Computed values

crystal, space group, system, functional, remark, result
AsBaNi2P, "I4mm, tetragonal", -, r²SCAN, -, elastic shear modulus 35.4 GPa; elastic modulus 91.8 GPa; Poisson's ratio (μ) 0.30; D_calc 6.24 g/cc; bulk modulus −V(∂P/∂V) 75.8 GPa; universal anisotropy index A^U 1.1
Co2InNb2Sb, "I-42d, tetragonal", holes, HSE06 with spin–orbit coupling, -, 300 K Seebeck coefficient when doped to 1e+18 carriers per cubic centimeter 414 μV/K; 300 K Seebeck coefficient when doped to 1e+19 carriers per cubic centimeter 226 μV/K; 300 K Seebeck coefficient when doped to 1e+20 carriers per cubic centimeter 103 μV/K; 300 K Seebeck coefficient when doped to 1e+21 carriers per cubic centimeter 40 μV/K
WPd9Zn2, P4/mmm, -, r²SCAN, "metallic, and in good metals electrons carry most of the heat", "Pugh's ductility index (B/G) 2.73; longitudinal sound velocity 4.77 km/s; transverse elastic wave velocity vt 2.37 km/s; average acoustic velocity 2.66 km/s; Debye temperature 323 K; κph,min 0.88 W m⁻¹ K⁻¹"
Bi2F8Rb, "C2/m, monoclinic", -, r²SCAN, -, L* 30; a* -1; colour coordinate b* 2; metric chroma C*ab 2